DFT results

compound & space group & theory & remark & result \\
\hline
Fe$_2$InB$_2$ & Cmmm & r2SCAN+rVV10 & not the ground state & net magnetic moment per f.u. 2.95 Bohr magnetons \\
L12 LuAl3 & Pm-3m & DFT (r2SCAN) & - & net moment per formula unit 0.00 μB \\
BaGa12O19 & P63mc & hybrid DFT (HSE06) & - & magnetic moment 0.00 μB per formula unit \\
MnTe & P6$_3$/mmc & DFT-PBEsol & not the ground state & magnetic moment 3.64 μB/formula unit \\
Rb$_2$NaNiF$_6$ & Fm$\bar{3}$m & DFT-PBEsol & - & total spin moment 1.0 μB per formula unit \\
LaMn2Sn2 & I4/mmm & PBEsol+U & - & net moment per formula unit 0.00 μB \\
Hf$_2$TaTiO$_8$ & Pm & DFT-PBEsol & another spin order may be lower & total magnetic moment per formula unit 1.00 μB \\
Pd$_4$As$_2$Se$_7$ & P1 & DFT (r2SCAN) & - & total spin moment per formula unit 0.00 μB \\
Y$_7$CoSe$_5$ & Cmc2$_1$ & DFT (r2SCAN) & - & magnetic moment per formula unit 0.00 μB \\
TbVO4 & I41/amd & DFT (r2SCAN) & other calculations of this phase find no net moment & total spin moment per formula unit 6.0 μB \\
MnP-type FeAs & - & DFT (r2SCAN) & - & net magnetic moment 0.00 μB per formula unit \\
CsNdMgTe$_3$ & Cmcm & DFT-PBE & 4f moments left out & magnetic moment 0.00 μB/formula unit \\
FeRu$_3$Sn$_2$ & P$\bar{3}$m1 & DFT-PBE & - & net magnetic moment per f.u. 0.00 Bohr magnetons \\
MnCoGe & P$\bar{6}$2m & hybrid DFT (HSE06) & - & magnetic moment 4.67 μB per formula unit \\
Li$_2$BiSbSe$_4$ & Imma & r2SCAN+rVV10 & - & magnetic moment 0.00 μB/formula unit \\
MgTa$_2$O$_3$N$_2$ & C2/m & DFT (r2SCAN) & - & magnetic moment 0.00 μB per formula unit \\
Cs$_5$Pt$_4$Tl & I$\bar{4}$ & DFT-PBE & - & magnetic moment per formula unit 0.00 μB \\
La2Ni3Ga9 & Cmcm & DFT-PBE & - & magnetic moment per formula unit 0.00 μB \\
UHIBr & R3m & r2SCAN+rVV10 & - & total magnetic moment per formula unit 0.00 μB \\
La$_3$Bi$_5$O$_{12}$ & P$\bar{1}$ & r2SCANh & - & net moment 0.00 μB/formula unit \\
Hg3I & Cmmm & r2SCAN+rVV10 & - & net moment 0.00 μB/formula unit \\
Sr2CaTeO6 & P21/c & DFT (r2SCAN) & - & net magnetic moment per f.u. 0.00 Bohr magnetons \\
K$_3$As$_2$Te$_4$ & P2$_1$/c & DFT (r2SCAN) & - & total magnetic moment 0.00 μB per formula unit \\
La$_2$ScCrS$_6$ & P2$_1$/c & DFT (r2SCAN) & - & magnetic moment per formula unit 0.00 μB \\
W$_2$Ni$_3$B & P6$_3$/mmc & DFT (r2SCAN) & - & total magnetic moment 1.5 μB per formula unit \\
CePt & Cmcm & DFT (LDA) & - & net magnetic moment 0.3 μB per formula unit \\
CrPdAu$_6$ & C2/m & DFT (r2SCAN) & another spin order may be lower & total spin moment per formula unit 4.34 μB \\
Ba2SiS4 & P21/m & DFT (r2SCAN) & - & total spin moment 0.00 μB per formula unit \\
BaZnAl & P$\bar{6}$m2 & DFT (r2SCAN) & - & magnetic moment per formula unit 0.17 μB \\
CsIr$_2$Sb$_2$ & I4/mmm & r2SCAN+rVV10 & - & net moment 0.00 μB/formula unit \\
PdGaSi & F$\bar{4}$3m & DFT (LDA) & - & net moment 0.00 μB/formula unit \\
Hf4CrC2N3 & I4mm & HSEsol & not the ground state & magnetic moment 2.74 μB/formula unit \\